When Ni3Mg5O8 (space group R-3m) is calculated with r2SCAN+U, the gravimetric heat capacity at constant volume (298 K) is 0.712 J/g·K.